First-principles data

With rMS-RPBEl, we obtain for Pt₄S in P4̄2₁c a near-Fermi-level density of states (DOS, window half-width ≈ 0.2 eV) of 0.494 states/eV per atom. Calculations on LaPt₅ in P6/mmm with r²SCAN yield a D(E_F) with spin-orbit interaction of 0.68 per eV per atom and an E_coh (SOC) of 5.73 eV/atom. With r2SCAN + SOC, we obtain for Cr₃CAs in Cmcm a spin-only magnetisation of 0.55 T. With r2SCAN+rVV10, we obtain for (AsF₃)(BF₃) in P1̄ a theoretical bandgap energy of 6.1 eV. With PET-OMat-S (machine-learned potential), we obtain for CsZn₄Bi₂As in P4/mmm a formation energy per atom of -0.1 eV/atom. With r2SCAN+rVV10, we obtain for HfSe₂ monolayer/Ga(010) an unrelaxed interfacial cleavage energy of 0.631 J m⁻², an interlayer distance of 2.56 Å, a work function Φ of the contact of 4.79 eV and a vacuum-level shift ΔE_vac upon sheet adsorption of 0.0429 eV. Calculations on Ba₃PbF₈ in I4/mmm with r²SCAN yield a Ba 5p orbital occupancy per atom of 5.9, a VBM-referenced center of mass of the occupied Ba 5p partial DOS of -9.28 eV, a Pb 6s orbital occupancy per atom of 1.9, a VBM-referenced center of mass of the occupied Pb 6s partial DOS of -4.21 eV, a Pb 6p orbital occupancy per atom of 0.7 and a VBM-referenced center of mass of the occupied Pb 6p partial DOS of -2.78 eV. Calculations on interstitial Se in Mg3SeS2 in Immm (in the growth that favours it most) with r2SCAN with HSE06 band edges yield a defect formation energy at the valence band maximum (q = +2) of 1.73 eV and a defect formation energy at the valence band maximum (q = 0) of 2.52 eV. With r2SCAN+U, we obtain for perovskite InCrO₃ a formation energy per atom of -2.1 eV/atom. Calculations on InNbO₄(110) covered by cubic GeTe(110) with r2SCAN+rVV10 yield a work of separation per unit area of 0.75 J m⁻², a minimum distance across the interface d_min of 1.84 Å and an interface dipole (ID) of 0.47 eV. Calculations on LiCrF₄ in P2₁/c with r2SCAN+U yield a Cr 3d orbital occupancy per atom of 3.9, a VBM-referenced center of mass of the occupied Cr 3d partial DOS of -2.15 eV, a F 2p orbital occupancy per atom of 5.7 and a VBM-referenced center of mass of the occupied F 2p partial DOS of -3.67 eV. With r²SCAN, we obtain for Mg₅RhIr₂ in Pbam a reflectance (λ = 450 nm) of 52 %, a reflectance (λ = 550 nm) of 59 %, a reflectance (λ = 633 nm) of 61 % and a reflectance (λ = 650 nm) of 61 %. With HSE06, we obtain for the (010) C₃H₁₂NNaO₈P₂ surface in P1̄ (outermost layer O, subsurface H, from the bulk band edges) a surface EA of 1.2 eV. Calculations on MnNiAu in Cmcm with r2SCAN + SOC yield a μ_orb of Ni (spins ∥ a) of 0.032 μB, a μ_orb of Au (spins ∥ a) of 0.011 μB, a μ_orb of Ni (spins ∥ b) of 0.042 μB and a μ_orb of Au (spins ∥ b) of 0.016 μB. Calculations on holes in Cs₂P₃ in Fmmm with r2SCAN + SOC (remark: The undoped crystal's own electrons and holes change the coefficient by 10 μV/K or more up to 10¹⁸ per cm³ at 900 K, and the second set's often at heavier doping and lower temperature too. Those values hang on the gap, and on giving electrons and holes the same relaxation time. r2SCAN usually makes a gap too narrow. HSE06 gives these bands a gap of 1.37 eV) yield a thermoelectric power at 900 K and a carrier density of 1e+18 cm⁻³ of 559 uV/K, a thermoelectric power at 900 K and a carrier density of 1e+19 cm⁻³ of 470 uV/K, a thermoelectric power at 900 K and a carrier density of 1e+20 cm⁻³ of 280 uV/K and a thermoelectric power at 900 K and a carrier density of 1e+21 cm⁻³ of 121 uV/K. Calculations on Rb₄SSe in P4/mmm with PBEsol yield a formation energy per atom of -1.0 eV/atom. Calculations on HfRhPt2 in P4/mmm with r²SCAN yield a worst-axis ρ_0λ of 11.7 ×10⁻¹⁶ Ω m². With r2SCAN+rVV10, we obtain for SrO(100) covered by CoSi₂(110), coincidence cell 2 a minimum distance across the interface d_min of 2.01 Å and an interface dipole (ID) of 2.46 eV. Calculations on Li2ZrSe2S in Immm with r²SCAN yield a modulus of the sulfur nuclear quadrupole coupling e²Qq/h of 5.35 MHz and a S NQR frequency ν_NQR (highest line) of 2.67 MHz. Calculations on Sc₃Ru₂Pt in Cmmm with r2SCAN+rVV10 yield a formation energy per atom of -0.9 eV/atom. With HSE06, we obtain for a vacant Cl site (Va_Cl) in bismoclite (BiOCl) (remark: further charges may be stable) a (-1/+1) CTL above the VBM of 3.39 eV and a (-1/+1) CTL below the CBM of 0.19 eV. With r2SCAN+rVV10, we obtain for HfTe₃ in Cmcm a real permittivity ε′ at 633 nm of 2.8 and an imaginary relative permittivity (2nk) at 633 nm of 7.7. Calculations on NiAs-type TiSe in P63/mmc with r²SCAN yield an electronic density of states at the Fermi level N(E_F) of 0.56 per eV per atom. With HSE06, we obtain for WMo3Te8 in P63/mmc a theoretical bandgap energy of 1.2 eV.